Calculated properties

r²SCAN shifted to the HSE06 gap run on trigonal CuSe₂Y [P3m1] finished: static index of refraction (electronic only) = 2.78, electronic contribution to the dielectric constant = 7.75, index of refraction n for 589 nm light = 3.14, birefringence in the long-wavelength limit = 0.012, optical birefringence at 589 nm = 0.019, absorption threshold for vertical transitions at α = 1 μm⁻¹ = 2.52 eV
r²SCAN+rVV10 shifted to the HSE06 gap run on triclinic Br₆HPa [P1̄] finished: static index of refraction (electronic only) = 1.97, electronic contribution to the dielectric constant = 3.88, index of refraction n for 589 nm light = 2.05, birefringence in the long-wavelength limit = 0.244, optical birefringence at 589 nm = 0.279, V_d = 16
r²SCAN+U shifted to the HSE06 gap run on rhombohedral C₂CdMnO₆ [R3̄] finished: static index of refraction (electronic only) = 1.75, electronic contribution to the dielectric constant = 3.07, index of refraction n for 589 nm light = 1.77, birefringence in the long-wavelength limit = 0.200, optical birefringence at 589 nm = 0.212, V_d = 49
r²SCAN shifted to the HSE06 gap run on monoclinic BiO₄Te [C2] finished: static index of refraction (electronic only) = 2.25, electronic contribution to the dielectric constant = 5.05, index of refraction n for 589 nm light = 2.33, birefringence in the long-wavelength limit = 0.099, optical birefringence at 589 nm = 0.120, V_d = 21
r²SCAN+rVV10 shifted to the HSE06 gap run on orthorhombic AgCs₂NbSe₄ [Fddd] finished: static index of refraction (electronic only) = 2.25, electronic contribution to the dielectric constant = 5.08, index of refraction n for 589 nm light = 2.44, birefringence in the long-wavelength limit = 0.106, optical birefringence at 589 nm = 0.135, V_d = 6.9
r²SCAN+rVV10 shifted to the HSE06 gap run on monoclinic Cl₅NaPa [C2/c] finished: static index of refraction (electronic only) = 1.66, electronic contribution to the dielectric constant = 2.74, index of refraction n for 589 nm light = 1.68, birefringence in the long-wavelength limit = 0.055, optical birefringence at 589 nm = 0.059, V_d = 43
r²SCAN+rVV10 shifted to the HSE06 gap run on monoclinic Ag₂Cs₂NpSe₄ [C2/m] finished: static index of refraction (electronic only) = 2.47, electronic contribution to the dielectric constant = 6.12, index of refraction n for 589 nm light = 2.79, birefringence in the long-wavelength limit = 0.279, optical birefringence at 589 nm = 0.533, absorption threshold for vertical transitions at α = 1 μm⁻¹ = 1.71 eV
r²SCAN shifted to the HSE06 gap run on monoclinic AlH₆LiMn [P2₁/c] finished: static index of refraction (electronic only) = 2.12, electronic contribution to the dielectric constant = 4.51, index of refraction n for 589 nm light = 2.27, birefringence in the long-wavelength limit = 0.279, optical birefringence at 589 nm = 0.420, absorption threshold for vertical transitions at α = 1 μm⁻¹ = 2.72 eV
r²SCAN shifted to the HSE06 gap run on monoclinic C₂FNa₂O₆Yb [C2/c] finished: static index of refraction (electronic only) = 1.54, electronic contribution to the dielectric constant = 2.38, index of refraction n for 589 nm light = 1.56, birefringence in the long-wavelength limit = 0.064, optical birefringence at 589 nm = 0.070, V_d = 47
r²SCAN+rVV10 shifted to the HSE06 gap run on trigonal Br₆CsRuTl [P312] finished: static index of refraction (electronic only) = 2.50, electronic contribution to the dielectric constant = 6.25, birefringence in the long-wavelength limit = 0.777, optical birefringence at 589 nm = 1.661, absorption threshold for vertical transitions at α = 1 μm⁻¹ = 1.42 eV, calculated onset–gap separation (E_onset − E_gap) = 0.11 eV
r²SCAN+rVV10 shifted to the HSE06 gap run on monoclinic LaRbSe₄Si [P2₁/m] finished: static index of refraction (electronic only) = 2.31, electronic contribution to the dielectric constant = 5.36, index of refraction n for 589 nm light = 2.45, birefringence in the long-wavelength limit = 0.091, optical birefringence at 589 nm = 0.122, V_d = 13
r²SCAN+U shifted to the HSE06 gap run on tetragonal Ba₂O₈Si₂V [P4bm] finished: static index of refraction (electronic only) = 1.74, electronic contribution to the dielectric constant = 3.01, index of refraction n for 589 nm light = 1.76, birefringence in the long-wavelength limit = 0.071, optical birefringence at 589 nm = 0.075, V_d = 55
r²SCAN+U shifted to the HSE06 gap run on triclinic Fe₁₄O₁₅ [P1̄] finished: static index of refraction (electronic only) = 2.28, electronic contribution to the dielectric constant = 5.21, index of refraction n for 589 nm light = 2.20, birefringence in the long-wavelength limit = 0.116, optical birefringence at 589 nm = 0.832, absorption threshold for vertical transitions at α = 1 μm⁻¹ = 1.92 eV
r²SCAN+rVV10 shifted to the HSE06 gap run on K3NbSe4 [Pnma] finished: static index of refraction (electronic only) = 2.22, electronic contribution to the dielectric constant = 4.93, index of refraction n for 589 nm light = 2.43, birefringence in the long-wavelength limit = 0.046, optical birefringence at 589 nm = 0.071, absorption threshold for vertical transitions at α = 1 μm⁻¹ = 2.89 eV
r²SCAN shifted to the HSE06 gap run on monoclinic CsIn₅S₈ [C2/m] finished: static index of refraction (electronic only) = 2.51, electronic contribution to the dielectric constant = 6.31, index of refraction n for 589 nm light = 2.72, birefringence in the long-wavelength limit = 0.022, optical birefringence at 589 nm = 0.046, absorption threshold for vertical transitions at α = 1 μm⁻¹ = 2.67 eV
r²SCAN+rVV10 shifted to the HSE06 gap run on tetragonal LuRbSe₄ [P4/nbm] finished: static index of refraction (electronic only) = 2.62, electronic contribution to the dielectric constant = 6.87, index of refraction n for 589 nm light = 2.91, birefringence in the long-wavelength limit = 0.589, optical birefringence at 589 nm = 0.829, absorption threshold for vertical transitions at α = 1 μm⁻¹ = 2.48 eV